Calculated properties

We ran r²SCAN on bismuth indate (#62) and found that its shear elastic modulus is 60.4 GPa, its E-modulus is 159 GPa, its Poisson's ratio is 0.32, its theoretical density is 8.99 g/cm^3, its modulus of hydrostatic compression is 148 GPa and its universal anisotropy index A^U is 0.14.
When Sr2RhPd3In4 (#115) is calculated with r²SCAN, the shear elastic modulus is 13.0 GPa, the E-modulus is 37.0 GPa, the Poisson's ratio is 0.42, the theoretical density is 7.59 g/cm^3, the modulus of hydrostatic compression is 75.4 GPa and the universal anisotropy index A^U is 0.81.
We ran r²SCAN+rVV10 on C7H12Ag3N3O6S (#2) and found that its shear elastic modulus is 9.8 GPa, its E-modulus is 26.9 GPa, its Poisson's ratio is 0.37, its theoretical density is 3.13 g/cm^3, its modulus of hydrostatic compression is 28.7 GPa and its universal anisotropy index A^U is 6.5.
When ScZrRu2 (#225) is calculated with r²SCAN, the shear elastic modulus is 82.7 GPa, the E-modulus is 215 GPa, the Poisson's ratio is 0.30, the theoretical density is 8.39 g/cm^3, the modulus of hydrostatic compression is 177 GPa and the universal anisotropy index A^U is 0.44.